Calculated properties

At the r2SCAN+rVV10 level, CdI2-type S2Si (at 300 K) shows a third- to second-order force ratio F3/F2 in percent at classical thermal displacements of 13, a 100 × τ_4ph⁻¹/τ_total⁻¹ for heat-carrying modes of 4 and a percent of lattice heat conduction due to interband phonon tunneling of 1. At the r2SCAN+rVV10 level, ordered BaTe0.75Se0.25 (space group Cmmm, orthorhombic) (at 300 K) shows a third- to second-order force ratio F3/F2 in percent at classical thermal displacements of 20, a 100 × τ_4ph⁻¹/τ_total⁻¹ for heat-carrying modes of 15 and a percent of lattice heat conduction due to interband phonon tunneling of 3. At the r²SCAN level, Be2CaN2 (space group I4/mcm, tetragonal) (at 300 K) shows a third- to second-order force ratio F3/F2 in percent at classical thermal displacements of 14, a 100 × τ_4ph⁻¹/τ_total⁻¹ for heat-carrying modes of 16 and a percent of lattice heat conduction due to interband phonon tunneling of 3. According to r2SCAN+rVV10, CaGa2Te4 (space group Cccm, orthorhombic) (at 300 K) has a third- to second-order force ratio F3/F2 in percent at classical thermal displacements of 19, a 100 × τ_4ph⁻¹/τ_total⁻¹ for heat-carrying modes of 8 and a percent of lattice heat conduction due to interband phonon tunneling of 7. According to r²SCAN, Zn4Ta2O9 (space group P-3c1) (at 300 K) has a third- to second-order force ratio F3/F2 in percent at classical thermal displacements of 16, a 100 × τ_4ph⁻¹/τ_total⁻¹ for heat-carrying modes of 17 and a percent of lattice heat conduction due to interband phonon tunneling of 23. At the r²SCAN level, GeSi7O16 (space group P3121) (at 600 K) shows a third- to second-order force ratio F3/F2 in percent at classical thermal displacements of 18 and a 100 × τ_4ph⁻¹/τ_total⁻¹ for heat-carrying modes of 45. At the r²SCAN level, Li3Ga(BO3)2 (space group P-1) (at 300 K) shows a third- to second-order force ratio F3/F2 in percent at classical thermal displacements of 15, a 100 × τ_4ph⁻¹/τ_total⁻¹ for heat-carrying modes of 11 and a percent of lattice heat conduction due to interband phonon tunneling of 9. According to r2SCAN+rVV10, AgIn3Sb2Te2 (space group P-4m2, tetragonal) (at 600 K) has a third- to second-order force ratio F3/F2 in percent at classical thermal displacements of 30, a 100 × τ_4ph⁻¹/τ_total⁻¹ for heat-carrying modes of 44 and a percent of lattice heat conduction due to interband phonon tunneling of 11. At the r²SCAN level, Pt7Cu (space group Fm-3m) (at 300 K) shows a third- to second-order force ratio F3/F2 in percent at classical thermal displacements of 15 and a 100 × τ_4ph⁻¹/τ_total⁻¹ for heat-carrying modes of 7. At the r²SCAN level, Mg2TaN3 (space group C2/c) (at 600 K) shows a third- to second-order force ratio F3/F2 in percent at classical thermal displacements of 19, a 100 × τ_4ph⁻¹/τ_total⁻¹ for heat-carrying modes of 7 and a percent of lattice heat conduction due to interband phonon tunneling of 6. According to r2SCAN+rVV10, Al2TeSe4 (space group I4/m) (at 300 K) has a third- to second-order force ratio F3/F2 in percent at classical thermal displacements of 16, a 100 × τ_4ph⁻¹/τ_total⁻¹ for heat-carrying modes of 7 and a percent of lattice heat conduction due to interband phonon tunneling of 2. At the r2SCAN+rVV10 level, CuIn5Se8 (space group P-42m) (at 300 K) shows a third- to second-order force ratio F3/F2 in percent at classical thermal displacements of 20, a 100 × τ_4ph⁻¹/τ_total⁻¹ for heat-carrying modes of 17 and a percent of lattice heat conduction due to interband phonon tunneling of 3. At the r²SCAN level, GdVO4 (space group I41/amd) (at 300 K) shows a third- to second-order force ratio F3/F2 in percent at classical thermal displacements of 13, a 100 × τ_4ph⁻¹/τ_total⁻¹ for heat-carrying modes of 7 and a percent of lattice heat conduction due to interband phonon tunneling of 4. At the r2SCAN+U level, NiO6Pt2Zn (space group Cmmm, orthorhombic) (at 300 K) shows a third- to second-order force ratio F3/F2 in percent at classical thermal displacements of 12, a 100 × τ_4ph⁻¹/τ_total⁻¹ for heat-carrying modes of 13 and a percent of lattice heat conduction due to interband phonon tunneling of 1. At the r²SCAN level, Ga2O7SiSr2 (space group P21, monoclinic) (at 600 K) shows a third- to second-order force ratio F3/F2 in percent at classical thermal displacements of 22, a 100 × τ_4ph⁻¹/τ_total⁻¹ for heat-carrying modes of 21 and a percent of lattice heat conduction due to interband phonon tunneling of 37. According to r2SCAN+rVV10, CrIn2Te4 (space group P-3m1, trigonal) (at 300 K) has a third- to second-order force ratio F3/F2 in percent at classical thermal displacements of 23, a 100 × τ_4ph⁻¹/τ_total⁻¹ for heat-carrying modes of 11 and a percent of lattice heat conduction due to interband phonon tunneling of 1. At the r²SCAN level, WC-type TeZr (at 600 K) shows a third- to second-order force ratio F3/F2 in percent at classical thermal displacements of 20, a 100 × τ_4ph⁻¹/τ_total⁻¹ for heat-carrying modes of 10 and a percent of lattice heat conduction due to interband phonon tunneling of 0.00. According to r²SCAN, Ca3Ga2O12SiSn2 (space group I41/acd, tetragonal) (at 300 K) has a third- to second-order force ratio F3/F2 in percent at classical thermal displacements of 14, a 100 × τ_4ph⁻¹/τ_total⁻¹ for heat-carrying modes of 4 and a percent of lattice heat conduction due to interband phonon tunneling of 12. According to r2SCAN+U, Cr2O4Si (space group Fddd, orthorhombic) (at 600 K) has a third- to second-order force ratio F3/F2 in percent at classical thermal displacements of 21, a 100 × τ_4ph⁻¹/τ_total⁻¹ for heat-carrying modes of 21 and a percent of lattice heat conduction due to interband phonon tunneling of 11. At the r²SCAN level, fluorite-type CoSi2 (space group Fm-3m, cubic) (at 300 K) shows a third- to second-order force ratio F3/F2 in percent at classical thermal displacements of 17, a 100 × τ_4ph⁻¹/τ_total⁻¹ for heat-carrying modes of 5 and a percent of lattice heat conduction due to interband phonon tunneling of 1. According to r²SCAN, AsIrTe (space group P213, cubic) (at 300 K) has a third- to second-order force ratio F3/F2 in percent at classical thermal displacements of 11, a 100 × τ_4ph⁻¹/τ_total⁻¹ for heat-carrying modes of 2 and a percent of lattice heat conduction due to interband phonon tunneling of 0.00. According to r²SCAN, Al3O3N (space group Pnma) (at 600 K) has a third- to second-order force ratio F3/F2 in percent at classical thermal displacements of 16, a 100 × τ_4ph⁻¹/τ_total⁻¹ for heat-carrying modes of 6 and a percent of lattice heat conduction due to interband phonon tunneling of 8. At the r2SCAN+rVV10 level, PRb3S4 (space group Pnma, orthorhombic) (at 300 K) shows a third- to second-order force ratio F3/F2 in percent at classical thermal displacements of 21, a 100 × τ_4ph⁻¹/τ_total⁻¹ for heat-carrying modes of 23 and a percent of lattice heat conduction due to interband phonon tunneling of 44. According to r2SCAN+U, Ba3HfV2O9 (space group C2) (at 600 K) has a third- to second-order force ratio F3/F2 in percent at classical thermal displacements of 20, a 100 × τ_4ph⁻¹/τ_total⁻¹ for heat-carrying modes of 6 and a percent of lattice heat conduction due to interband phonon tunneling of 25.